Nb2Rh2AlSb in I-42d, on the lattice of Nb2Rh2InSb by DFT-PBEsol -> bulk modulus K 143 GPa